First-principles data

| compound | space group | method | result |
|---|---|---|---|
| CoVO3 | P-1 | r²SCAN+U | 3d-projected electron count per Co site in the occupied bands 7.2; centroid of the occupied Co 3d PDOS (E_VBM = 0) -3.24 eV; 3d-projected electron count per V site in the occupied bands 2.9; centroid of the occupied V 3d PDOS (E_VBM = 0) -3.46 eV; 2p-projected electron count per O site in the occupied bands 5.0; centroid of the occupied O 2p PDOS (E_VBM = 0) -4.09 eV |
| C12H11Cl2N3Zn | P-1 | r²SCAN+rVV10 | 1s-projected electron count per H site in the occupied bands 0.6; centroid of the occupied H 1s PDOS (E_VBM = 0) -6.73 eV; 3p-projected electron count per Cl site in the occupied bands 5.7; centroid of the occupied Cl 3p PDOS (E_VBM = 0) -2.54 eV |
| Bi5Nb3O15 | Pnc2 | r²SCAN+rVV10 | 6s-projected electron count per Bi site in the occupied bands 1.7; centroid of the occupied Bi 6s PDOS (E_VBM = 0) -8.30 eV; 6p-projected electron count per Bi site in the occupied bands 1.3; centroid of the occupied Bi 6p PDOS (E_VBM = 0) -3.56 eV; 4d-projected electron count per Nb site in the occupied bands 2.5; centroid of the occupied Nb 4d PDOS (E_VBM = 0) -4.40 eV |
| RhPtAs | F-43m | r2SCAN meta-GGA | 4d-projected electron count per Rh site in the occupied bands 8.3; EF-referenced center of mass of the occupied Rh 4d partial DOS -3.15 eV; 5d-projected electron count per Pt site in the occupied bands 8.9; EF-referenced center of mass of the occupied Pt 5d partial DOS -4.40 eV; 4s-projected electron count per As site in the occupied bands 1.6; EF-referenced center of mass of the occupied As 4s partial DOS -13.41 eV |
| Cs2ZrP2 | Ibam | r²SCAN+rVV10 | 5p-projected electron count per Cs site in the occupied bands 6.0; centroid of the occupied Cs 5p PDOS (E_VBM = 0) -9.41 eV; 4d-projected electron count per Zr site in the occupied bands 2.8; 3p-projected electron count per P site in the occupied bands 4.2; centroid of the occupied P 3p PDOS (E_VBM = 0) -1.58 eV |
| Rh2CrGe | Fm-3m | r2SCAN meta-GGA | 4d-projected electron count per Rh site in the occupied bands 8.4; EF-referenced center of mass of the occupied Rh 4d partial DOS -3.25 eV; 3d-projected electron count per Cr site in the occupied bands 4.9; EF-referenced center of mass of the occupied Cr 3d partial DOS -1.98 eV; 4s-projected electron count per Ge site in the occupied bands 1.4; EF-referenced center of mass of the occupied Ge 4s partial DOS -9.98 eV |
| V2MoMnB4 | Pmm2 | r2SCAN meta-GGA | 3d-projected electron count per V site in the occupied bands 3.9; EF-referenced center of mass of the occupied V 3d partial DOS -2.65 eV; 4d-projected electron count per Mo site in the occupied bands 5.2; EF-referenced center of mass of the occupied Mo 4d partial DOS -3.66 eV; 3d-projected electron count per Mn site in the occupied bands 5.7; EF-referenced center of mass of the occupied Mn 3d partial DOS -2.76 eV |
| NaTeBr4 | Cccm | r²SCAN+rVV10 | 5s-projected electron count per Te site in the occupied bands 1.9; EF-referenced center of mass of the occupied Te 5s partial DOS -11.64 eV; 5p-projected electron count per Te site in the occupied bands 3.2; 4p-projected electron count per Br site in the occupied bands 5.4; EF-referenced center of mass of the occupied Br 4p partial DOS -2.71 eV |
| Rb2RaU2O7 | I4/mmm | r²SCAN+U | 4p-projected electron count per Rb site in the occupied bands 5.9; centroid of the occupied Rb 4p PDOS (E_VBM = 0) -10.50 eV; 6d-projected electron count per U site in the occupied bands 1.7; centroid of the occupied U 6d PDOS (E_VBM = 0) -3.77 eV; 5f-projected electron count per U site in the occupied bands 2.6; centroid of the occupied U 5f PDOS (E_VBM = 0) -1.52 eV |
| NaLiGa2Cl8 | I-4m2 | r²SCAN+rVV10 | 4s-projected electron count per Ga site in the occupied bands 0.8; centroid of the occupied Ga 4s PDOS (E_VBM = 0) -7.63 eV; 4p-projected electron count per Ga site in the occupied bands 1.5; 3p-projected electron count per Cl site in the occupied bands 5.5; centroid of the occupied Cl 3p PDOS (E_VBM = 0) -1.21 eV |
| Cm2O2(CN2) | P-3m1 | r2SCAN meta-GGA | number of electrons in occupied 6d states per curium atom 1.2; occupied Cm 6d band center relative to the VBM -3.29 eV; number of electrons in occupied 5f states per curium atom 7.1; occupied Cm 5f band center relative to the VBM -0.97 eV; 2p-projected electron count per C site in the occupied bands 1.9; centroid of the occupied C 2p PDOS (E_VBM = 0) -4.97 eV |
| Fe6IrPt5 | Immm | r2SCAN meta-GGA | 3d-projected electron count per Fe site in the occupied bands 6.5; EF-referenced center of mass of the occupied Fe 3d partial DOS -3.89 eV; 5d-projected electron count per Ir site in the occupied bands 8.1; EF-referenced center of mass of the occupied Ir 5d partial DOS -3.40 eV; 5d-projected electron count per Pt site in the occupied bands 9.0; EF-referenced center of mass of the occupied Pt 5d partial DOS -4.19 eV |
| Rb2GaNpS5 | Cmc21 | r²SCAN+rVV10 | 4p-projected electron count per Rb site in the occupied bands 6.0; centroid of the occupied Rb 4p PDOS (E_VBM = 0) -10.18 eV; 4s-projected electron count per Ga site in the occupied bands 1.0; centroid of the occupied Ga 4s PDOS (E_VBM = 0) -7.65 eV; 4p-projected electron count per Ga site in the occupied bands 1.7; 6d-projected electron count per Np site in the occupied bands 2.5 |
| Na4CuMo3O12 | P-1 | r²SCAN+U | 3d-projected electron count per Cu site in the occupied bands 9.1; centroid of the occupied Cu 3d PDOS (E_VBM = 0) -2.91 eV; 4d-projected electron count per Mo site in the occupied bands 3.4; centroid of the occupied Mo 4d PDOS (E_VBM = 0) -3.72 eV; 2p-projected electron count per O site in the occupied bands 4.9; centroid of the occupied O 2p PDOS (E_VBM = 0) -2.09 eV |
| RbTl2In3Br6 | C2/m | r²SCAN+rVV10 | 4p-projected electron count per Rb site in the occupied bands 6.0; centroid of the occupied Rb 4p PDOS (E_VBM = 0) -10.49 eV; 6s-projected electron count per Tl site in the occupied bands 1.9; centroid of the occupied Tl 6s PDOS (E_VBM = 0) -4.34 eV; 6p-projected electron count per Tl site in the occupied bands 0.8; 5s-projected electron count per In site in the occupied bands 1.9 |
| EuPt4B | P6/mmm | r2SCAN meta-GGA | 5d-projected electron count per Eu site in the occupied bands 1.7; EF-referenced center of mass of the occupied Eu 5d partial DOS -3.53 eV; 4f-projected electron count per Eu site in the occupied bands 6.8; EF-referenced center of mass of the occupied Eu 4f partial DOS -0.34 eV; 5d-projected electron count per Pt site in the occupied bands 8.9; EF-referenced center of mass of the occupied Pt 5d partial DOS -3.38 eV |
| CaPt3P | I4mm | r2SCAN meta-GGA | 5d-projected electron count per Pt site in the occupied bands 9.0; EF-referenced center of mass of the occupied Pt 5d partial DOS -3.80 eV; 3p-projected electron count per P site in the occupied bands 3.6; EF-referenced center of mass of the occupied P 3p partial DOS -5.83 eV |
| Hf2GeN | P63/mmc | r2SCAN meta-GGA | 2p-projected electron count per N site in the occupied bands 4.0; EF-referenced center of mass of the occupied N 2p partial DOS -6.10 eV |
| CsK2GaBi2 | Ibam | r²SCAN+rVV10 | 4p-projected electron count per Ga site in the occupied bands 2.0; 6s-projected electron count per Bi site in the occupied bands 1.7; centroid of the occupied Bi 6s PDOS (E_VBM = 0) -10.11 eV; 6p-projected electron count per Bi site in the occupied bands 4.1; centroid of the occupied Bi 6p PDOS (E_VBM = 0) -1.21 eV |
| TaW2Se2S4 | P3m1 | r²SCAN+rVV10 | 5d-projected electron count per Ta site in the occupied bands 4.0; EF-referenced center of mass of the occupied Ta 5d partial DOS -2.99 eV; 5d-projected electron count per W site in the occupied bands 4.9; EF-referenced center of mass of the occupied W 5d partial DOS -3.96 eV; 4p-projected electron count per Se site in the occupied bands 4.3; EF-referenced center of mass of the occupied Se 4p partial DOS -3.11 eV |
| Sr3LaMn2W2O12 | P21 | r²SCAN+U | 5d-projected electron count per La site in the occupied bands 1.1; centroid of the occupied La 5d PDOS (E_VBM = 0) -5.17 eV; 4f-projected electron count per La site in the occupied bands 0.2; centroid of the occupied La 4f PDOS (E_VBM = 0) -4.09 eV; 3d-projected electron count per Mn site in the occupied bands 5.2; centroid of the occupied Mn 3d PDOS (E_VBM = 0) -3.59 eV |
| K3OsBr2F6 | C2/m | r2SCAN meta-GGA | 2p-projected electron count per F site in the occupied bands 5.5; centroid of the occupied F 2p PDOS (E_VBM = 0) -4.82 eV |
| SrZrAs2 | R3m | r²SCAN+rVV10 | 4d-projected electron count per Zr site in the occupied bands 2.7; 4s-projected electron count per As site in the occupied bands 1.7; EF-referenced center of mass of the occupied As 4s partial DOS -10.45 eV; 4p-projected electron count per As site in the occupied bands 4.2; EF-referenced center of mass of the occupied As 4p partial DOS -2.40 eV |
| Zr3ZnAl2 | P4/mmm | r2SCAN meta-GGA | 4d-projected electron count per Zr site in the occupied bands 3.3; EF-referenced center of mass of the occupied Zr 4d partial DOS -1.76 eV; 3d-projected electron count per Zn site in the occupied bands 9.9; EF-referenced center of mass of the occupied Zn 3d partial DOS -7.28 eV; 3p-projected electron count per Al site in the occupied bands 2.2; EF-referenced center of mass of the occupied Al 3p partial DOS -2.73 eV |
| Cs4LaI7 | C2/m | r²SCAN+rVV10 | 5p-projected electron count per Cs site in the occupied bands 6.0; centroid of the occupied Cs 5p PDOS (E_VBM = 0) -7.44 eV; 5d-projected electron count per La site in the occupied bands 1.8; 4f-projected electron count per La site in the occupied bands 0.2; centroid of the occupied La 4f PDOS (E_VBM = 0) -1.13 eV; 5p-projected electron count per I site in the occupied bands 5.6 |
| C15H10BrClO2S | P-1 | r²SCAN+rVV10 | 3p-projected electron count per S site in the occupied bands 2.7; centroid of the occupied S 3p PDOS (E_VBM = 0) -5.02 eV; 4p-projected electron count per Br site in the occupied bands 5.0; centroid of the occupied Br 4p PDOS (E_VBM = 0) -2.47 eV; 3p-projected electron count per Cl site in the occupied bands 5.1; centroid of the occupied Cl 3p PDOS (E_VBM = 0) -2.96 eV |
| La5Ge6 | Cmmm | r2SCAN meta-GGA | 5d-projected electron count per La site in the occupied bands 2.2; EF-referenced center of mass of the occupied La 5d partial DOS -1.95 eV; 4f-projected electron count per La site in the occupied bands 0.1; EF-referenced center of mass of the occupied La 4f partial DOS -1.58 eV; 4s-projected electron count per Ge site in the occupied bands 1.3; EF-referenced center of mass of the occupied Ge 4s partial DOS -8.56 eV |
| YPd4Sn | C2/m | r2SCAN meta-GGA | 4d-projected electron count per Y site in the occupied bands 1.9; EF-referenced center of mass of the occupied Y 4d partial DOS -2.83 eV; 4d-projected electron count per Pd site in the occupied bands 9.4; EF-referenced center of mass of the occupied Pd 4d partial DOS -2.88 eV; 5s-projected electron count per Sn site in the occupied bands 1.3; EF-referenced center of mass of the occupied Sn 5s partial DOS -8.10 eV |
| CdZnTe2 | R3m | r²SCAN+rVV10 | 4d-projected electron count per Cd site in the occupied bands 10; centroid of the occupied Cd 4d PDOS (E_VBM = 0) -8.42 eV; 3d-projected electron count per Zn site in the occupied bands 10; centroid of the occupied Zn 3d PDOS (E_VBM = 0) -6.94 eV; 5s-projected electron count per Te site in the occupied bands 1.9; centroid of the occupied Te 5s PDOS (E_VBM = 0) -11.05 eV |
| La6Ag2In | Immm | r2SCAN meta-GGA | 5d-projected electron count per La site in the occupied bands 2.2; EF-referenced center of mass of the occupied La 5d partial DOS -1.16 eV; 4f-projected electron count per La site in the occupied bands 0.1; EF-referenced center of mass of the occupied La 4f partial DOS -0.93 eV; 4d-projected electron count per Ag site in the occupied bands 9.7; EF-referenced center of mass of the occupied Ag 4d partial DOS -5.26 eV |
| K2U2HfS6 | C2/m | r²SCAN+rVV10 | 3p-projected electron count per S site in the occupied bands 4.7; EF-referenced center of mass of the occupied S 3p partial DOS -3.94 eV |
| Ba3AgBi2O9 | P-3m1 | r2SCAN meta-GGA | 4d-projected electron count per Ag site in the occupied bands 9.2; EF-referenced center of mass of the occupied Ag 4d partial DOS -4.08 eV; 5p-projected electron count per Ba site in the occupied bands 5.9; EF-referenced center of mass of the occupied Ba 5p partial DOS -11.64 eV; 6s-projected electron count per Bi site in the occupied bands 1.1; EF-referenced center of mass of the occupied Bi 6s partial DOS -9.17 eV |